MgCoRhGa in F-43m by r²SCAN => largest spin moment within a sphere 1.34 μB